Cs6Ta5ReOCl2F32 [P1, #1] / HSE06 / calculated band-gap energy (incl. SOC): 2.92 eV
WMoNiP3 [C2/m, #12] / r2SCAN / calculated band-gap energy (incl. SOC): 0.00 eV
CaPd2Sn [P63/mmc, #194] / r2SCAN / calculated band-gap energy (incl. SOC): 0.00 eV
PbHf4Zr3O16 [P1] / HSE06 / calculated band-gap energy (incl. SOC): 3.86 eV
HfCuBi [I4/mmm, #139] / r²SCAN+rVV10 / calculated band-gap energy (incl. SOC): 0.00 eV
Cd31SnSe24S8 [P1] / HSEsol / calculated band-gap energy (incl. SOC): 0.93 eV / density: 5.48 g/cm3 / decomposition energy (negative if stable): 18 meV atom⁻¹
CuGaSe0.75Te1.25 [I-42d, #122], configurationally random alloy / HSE06 / calculated band-gap energy (incl. SOC): 1.07 eV / calculated band gap bowing parameter: 0.90 eV; vs measured: undoped CuGaTe1.25Se0.75 (alloy, chalcopyrite, I-42d): band gap 1.44 eV
UBC (uranium borocarbide) [Cmcm, #63] / r2SCAN / calculated band-gap energy (incl. SOC): 0.00 eV
CdZnTe2 [P-4m2] / dielectric-dependent hybrid r²SCAN / calculated fundamental gap including SOC: 1.83 eV
Hf2Al [I4/mcm, #140] / r2SCAN / calculated band-gap energy (incl. SOC): 0.00 eV
Mg30CoSnO32 [P4/mmm] / HSE06 / calculated band-gap energy (incl. SOC): 2.24 eV
Ti6MoSb2 [P-62m] / r2SCAN / calculated band-gap energy (incl. SOC): 0.00 eV
Pd8In2Se [P4/mmm] / HSE06 / calculated band-gap energy (incl. SOC): 0.00 eV
ScAu5Zn4 [P4/mmm, #123] / r2SCAN / calculated band-gap energy (incl. SOC): 0.00 eV
ScMgAgAu [F-43m, #216] / r2SCAN / calculated band-gap energy (incl. SOC): 0.00 eV
ordered In0.4Al0.6As [Imm2, #44] / r²SCANh / calculated band-gap energy (incl. SOC): 1.86 eV / decomposition energy (negative if stable): 7 meV atom⁻¹
ScNiIrIn [F-43m] / r2SCAN / calculated band-gap energy (incl. SOC): 0.00 eV
Fe3Pt [Cmcm, #63] / r2SCAN / calculated band-gap energy (incl. SOC): 0.00 eV
La5BiSb4 [R-3m, #166] / HSE06 / calculated band-gap energy (incl. SOC): 0.00 eV
ScHf3Te8 [R-3m] / r²SCAN+rVV10 / calculated band-gap energy (incl. SOC): 0.00 eV
Ba3Pd4Bi2 [C2/m, #12] / HSE06 / calculated band-gap energy (incl. SOC): 0.00 eV
Bi2Te [P-3m1, #164] / HSE06 / calculated band-gap energy (incl. SOC): 0.00 eV
CuBSSe [I-42d, #122], configurationally random alloy / HSE06 / calculated band-gap energy (incl. SOC): 2.42 eV / calculated band gap bowing parameter: 0.59 eV
Mg3IrAl3Ge2 [P-62m] / r2SCAN / calculated band-gap energy (incl. SOC): 0.00 eV
Sr2MgTaO6 [Fm-3m, #225] / r2SCAN / calculated band-gap energy (incl. SOC): 0.00 eV
Yb2OS2 [P21/c, #14] / r2SCAN / calculated band-gap energy (incl. SOC): 0.00 eV
Sr2Ir3AuSb4 [P-4m2] / r2SCAN / calculated band-gap energy (incl. SOC): 0.00 eV
SbHBrCl6 [P1, #1] / r²SCAN+rVV10 / calculated band-gap energy (incl. SOC): 0.00 eV
ZnSnP1.25As0.75 [I-42d, #122], configurationally random alloy / HSE06 / calculated band-gap energy (incl. SOC): 1.29 eV / calculated band gap bowing parameter: 0.10 eV
K2RaPtO4 [I-4m2, #119] / r2SCAN / calculated band-gap energy (incl. SOC): 0.20 eV
La4Bi2N2Se [C2/m, #12] / HSE06 / calculated band-gap energy (incl. SOC): 0.00 eV
Lu1.8In0.2Si2O7 [C2/m], random alloy / HSE06 / calculated band-gap energy (incl. SOC): 5.96 eV / calculated band gap bowing parameter: 3.61 eV / optical bowing coefficient including spin–orbit interaction: 3.67 eV